Compound, Symmetry, Case, Theory, Remark, Result
BaAl₂(CO₃)₂(OH)₄·3H₂O, "P-1, No. 2", -, HSE, -, calculated minimum direct energy gap 7.39 eV; calculated band gap including spin-orbit coupling 7.39 eV
cubic ZnS(110)/SiGe(110) heterointerface, -, -, r2SCAN+rVV10 with HSE06 band edges, not checked against measurements, hole barrier from ZnS into SiGe -2.05 eV; electron barrier from SiGe into ZnS 0.34 eV
zinc indium chloride (ZnIn₂Cl₈), "C2/m, No. 12", -, r2SCAN+rVV10, -, energy above the hull (EAH) 32 meV/atom; cohesion energy 3.01 eV atom⁻¹; volumetric mass density 3.53 g/cm³
Hf-Co-Bi compound Hf₆CoBi₂, "P-62m, No. 189", -, r²SCAN, -, intrinsic resistivity at 300 K 80.0 μΩ·cm
TiTaSe4, P2/m, -, r2SCAN+rVV10, -, formation energy -1.11 eV atom⁻¹
mercury tin sulfide (HgSnS), "P2₁/m, No. 11", -, r2SCAN+rVV10, -, Pugh ratio (K/G) 2.64; longitudinal sound velocity 2.14 km s⁻¹; shear sound velocity 1.07 km s⁻¹; average sound velocity 1.20 km s⁻¹; TD 119 K; minimum phonon thermal conductivity 0.26 W/mK
Hf-Pd-Ag compound Hf₂PdAg, "P4/mmm, No. 123", fixed Lu₂PdAg cell, MACE-MPA-0 (machine-learned potential), -, softest optical mode frequency at q = 0 (negative if unstable) -32.24 cm^-1
"crystalline Mo₃TaC₄/HfO₂, interfacial oxygen 2 nm⁻²", -, -, r2SCAN with HSE06 band edges, a learned potential made the glass; doubtful, hole injection barrier 3.765 eV
GaTaVO6, P42nm, -, r2SCAN+U, -, 4s-projected electron count per Ga site in the occupied bands 0.5; Ga 4s-band center vs. VBM (occupied states) -6.71 eV; 4p-projected electron count per Ga site in the occupied bands 0.7; Ga 4p-band center vs. VBM (occupied states) -4.85 eV; 5d-projected electron count per Ta site in the occupied bands 2.2; Ta 5d-band center vs. VBM (occupied states) -4.59 eV
NaLaFeO4, I4mm, -, HSE, -, largest sphere-integrated Fe moment magnitude 3.43 μ_B
Ge₃O₄, "P4₂/mbc, No. 135", "missing oxygen atom (VO), 8g site at (0.33, 0.83, 0.25)", HSE, further charges may be stable, trap level Et − Ev (1-/2-) 2.31 eV; trap depth Ec − Et (1-/2-) 0.87 eV
sodium manganese chromium selenide (Na₂MnCr₂Se₆), "C2/m, No. 12", at a temperature of 300 K, r²SCAN, -, v_median of heat carriers along the axis of largest κ 2.0 km s⁻¹; median lifetime of heat-carrying phonons along the direction of highest thermal conductivity 7.0 ps